Computed values

Crystal	Symmetry	System	Theory	Result
CdMgSi2As4	I-4, No. 82	Fe incorporated on the Mg sublattice	HSE06	E(0/−1) - E_VBM 1.70 eV; E_CBM - E(0/−1) 0.19 eV
AlCo2B2	Cmmm, No. 65	-	r2SCAN	⟨V_Bader⟩(Co) 11.6 Å^3; ⟨V_Bader⟩(Al) 6.0 Å^3; ⟨V_Bader⟩(B) 7.5 Å^3
Sn3Bi3Sb	P-1	-	r²SCAN+rVV10	theoretical E_gap 0.0 eV
monoclinic ZrO2	P21/c, No. 14	Ge–Ta defect pair (Ge_Zr–Ta_Zr)	PBE0	E_b for (Ge_Zr–Ta_Zr)⁺² formed from Ge_Zr⁺¹ + Ta_Zr⁺¹ (isolated defects minus complex) -0.07 eV; E_b for (Ge_Zr–Ta_Zr)⁺¹ formed from Ge_Zr⁰ + Ta_Zr⁺¹ (isolated defects minus complex) 0.20 eV; E_b for (Ge_Zr–Ta_Zr)⁻¹ formed from Ge_Zr⁻² + Ta_Zr⁺¹ (isolated defects minus complex) 0.46 eV
Al2S3	Cc, No. 9	NM calculation	HSEsol	V/N 21 Å³/atom
WMnBaO6	P312, No. 149	-	r²SCAN+U	C11 217 GPa; C12 100 GPa; C13 58.1 GPa; C33 118 GPa; C44 34.9 GPa; C15 -18.0 GPa
Cu3RhLa2	Pmm2, No. 25	-	r2SCAN	ρ × λ (worst axis) 21.4 ×10⁻¹⁶ Ω m²
In4Mg7Sr3	C2/m, No. 12	-	r2SCAN	C44 33.3 GPa; C55 12.9 GPa; C66 26.9 GPa; C15 -3.1 GPa; C25 -3.6 GPa; C35 6.9 GPa